Simulation summary

r2SCAN+rVV10 with HSE06 band edges gives the W0.5Mo0.5S2/PtSeS vdW heterojunction (remark: this method failed a lab check: barrier for holes) a valence-band edge of PtSeS above that of W0.5Mo0.5S2 of -0.654 eV.
DFT-r2SCAN predicts that a (110)-oriented V3Cr2Ru surface (space group P4/mmm, tetragonal) (slab thickness = 6.2 Å) has a surface formation energy of 3.33 J/m2.